First-principles data

Task: estimate the MACE-MPA-0 (machine-learned potential) result for ordered ScSe0.5S0.5 in #194.
Answer: volume 19.2 Å³ per atom